Simulation summary

formula  symmetry  method  result
Mn2Fe5Co  No. 99  MEAM (force field)  bulk modulus K 169 GPa
Ag2CuGeTe4  No. 82  r²SCAN+rVV10  density of states at the Fermi level 0.59 per eV per atom